1. β-NaLiSO$_{4}$: DFT-r2SCAN conduction-band density-of-states effective mass 0.57 m0, effective density of states at the conduction band edge at 300 K 1.1e+19 cm⁻³, energy separation between the two lowest conduction bands 1.36 eV, valence-band hole effective mass 34 m0, m$_{dh}$* 22 m0, N$_{v}$ at 300 K 2.7e+21 cm⁻³
2. Ba3ZnW2O9 (C2): r2SCAN+U conduction-band density-of-states effective mass 4.5 m0, effective density of states at the conduction band edge at 300 K 2.4e+20 cm⁻³, ΔE to next CB (same spin) 0.42 eV, valence-band hole effective mass 3.9 m0, m$_{dh}$* 3.1 m0, N$_{v}$ at 300 K 1.3e+20 cm⁻³
3. C$_{19}$H$_{15}$O$_{2}$P (#2): r2SCAN+rVV10 conduction-band density-of-states effective mass 9.2 m0, effective density of states at the conduction band edge at 300 K 7e+20 cm⁻³, energy separation between the two lowest conduction bands 0.08 eV, valence-band hole effective mass 5.4 m0, m$_{dh}$* 6.3 m0, N$_{v}$ at 300 K 3.9e+20 cm⁻³
4. Ba(BF$_{4}$)(PF$_{6}$) (#189): DFT-r2SCAN conduction-band density-of-states effective mass 0.65 m0, effective density of states at the conduction band edge at 300 K 1.3e+19 cm⁻³, energy separation between the two lowest conduction bands 0.90 eV, valence-band hole effective mass 35 m0, m$_{dh}$* 19 m0, N$_{v}$ at 300 K 2.2e+21 cm⁻³
5. Zr$_{3}$N$_{4}$ (#227): DFT-r2SCAN conduction-band density-of-states effective mass 0.60 m0, effective density of states at the conduction band edge at 300 K 1.2e+19 cm⁻³, energy separation between the two lowest conduction bands 0.00 eV, valence-band hole effective mass 0.71 m0, m$_{dh}$* 2.7 m0, N$_{v}$ at 300 K 1.1e+20 cm⁻³
6. ordered Rb$_{0.5}$K$_{0.5}$FeCl$_{4}$ (#12): r2SCAN+U+rVV10 conduction-band density-of-states effective mass 17 m0, effective density of states at the conduction band edge at 300 K 1.8e+21 cm⁻³, ΔE to next CB (same spin) 0.00 eV, valence-band hole effective mass 3.8 m0, m$_{dh}$* 4.5 m0, N$_{v}$ at 300 K 2.4e+20 cm⁻³
7. C$_{7}$H$_{13}$InO$_{2}$ (#2): r2SCAN+rVV10 conduction-band density-of-states effective mass 5.6 m0, effective density of states at the conduction band edge at 300 K 3.3e+20 cm⁻³, energy separation between the two lowest conduction bands 0.18 eV, valence-band hole effective mass 2.9 m0, m$_{dh}$* 3.1 m0, N$_{v}$ at 300 K 1.4e+20 cm⁻³
8. RbKHgF$_{6}$ (#156): DFT-r2SCAN conduction-band density-of-states effective mass 11 m0, effective density of states at the conduction band edge at 300 K 9.1e+20 cm⁻³, ΔE to next CB (same spin) 0.06 eV, valence-band hole effective mass 6.6 m0, m$_{dh}$* 11 m0, N$_{v}$ at 300 K 9.3e+20 cm⁻³
9. AcBrF$_{2}$ (#63): DFT-r2SCAN conduction-band density-of-states effective mass 0.40 m0, effective density of states at the conduction band edge at 300 K 6.5e+18 cm⁻³, energy separation between the two lowest conduction bands 0.57 eV, valence-band hole effective mass 2.3 m0, m$_{dh}$* 7.4 m0, N$_{v}$ at 300 K 5.1e+20 cm⁻³
10. DyHoCF2 (P3m1): DFT-r2SCAN conduction-band density-of-states effective mass 1.4 m0, effective density of states at the conduction band edge at 300 K 3.9e+19 cm⁻³, energy separation between the two lowest conduction bands 3.05 eV, valence-band hole effective mass 2.3 m0, m$_{dh}$* 8.0 m0, N$_{v}$ at 300 K 5.7e+20 cm⁻³
11. AuGaS$_{2}$ (#7): DFT-r2SCAN conduction-band density-of-states effective mass 0.57 m0, effective density of states at the conduction band edge at 300 K 1.1e+19 cm⁻³, energy separation between the two lowest conduction bands 0.56 eV, valence-band hole effective mass 0.78 m0, m$_{dh}$* 1.1 m0, N$_{v}$ at 300 K 3e+19 cm⁻³
12. K2Ce2MgSe6 (C2/m): r2SCAN+rVV10 conduction-band density-of-states effective mass 28 m0, effective density of states at the conduction band edge at 300 K 3.8e+21 cm⁻³, energy separation between the two lowest conduction bands 0.00 eV, valence-band hole effective mass 2.8 m0, m$_{dh}$* 6.9 m0, N$_{v}$ at 300 K 4.5e+20 cm⁻³